Simulation summary

Within RPBE, cubic AgAu2Ga [F-43m] is found to have a cell volume V of 298.3 Å³ and a number of formula units Z of 4.